* As2O8SrZr in C2/m, No. 12: r2SCAN unit cell volume (24 atoms) 359.8 Å³, volume per atom 14.99 Å³
* Cu2In2TeS3 in C2: HSE06 unit cell volume 375.3 Å³, number of formula units Z 2
* CsPa2RbSe6 in P4/mmm, No. 123: r2SCAN unit cell volume (10 atoms) 334.0 Å³
* YCuIn in P-62m: PET-MAD-S 1.6 (machine-learned potential) unit cell volume (9 atoms) 189.1 Å³, volume per atom 21.01 Å³